DFT results

orthorhombic Rh3Si4 (Pnma) by GGA-PBEsol -> bulk resistivity at room temperature 29 μΩ cm